HSEsol predicts that ScHS (P-6m2) has a theoretical band gap of 1.6 eV.
r²SCAN gives Tl2CuNiF6 (#123) a density of 7.79 g/cm³, an energy above competing phases of 25 meV/atom and a cohesive energy of 3.80 eV/atom.
PBEsol predicts that W2BSi (P-6m2) has a lowest optical phonon at the zone centre (negative if imaginary) of 149.3 cm⁻¹, a resistivity from phonons at 300 K (in the basal plane) of 47.62 μΩ cm, a resistivity from phonons at 300 K (along c) of 27.27 μΩ cm, an electron-phonon coupling constant λ of 0.795 and an electrons' mean free path at 300 K of 2.899 nm.
r²SCAN gives ThMn2Ga2 (I4/mmm) an energy of formation of -0.5 eV per atom.